First-principles data

BaNb2F12 [P1] by r²SCAN => index of refraction (polarization at polar angle 72° from z, azimuth −121° from x) 1.470, index of refraction (polarization at polar angle 87° from z, azimuth −30° from x) 1.481, index of refraction (polarization at polar angle 18° from z, azimuth 69° from x) 1.495